With HSE06 hybrid DFT, we obtain for Zr<sub>2</sub>Pd<sub>3</sub>Ag (P4mm) a density of states within about 0.2 eV of the Fermi energy of 0.278 states/eV per atom.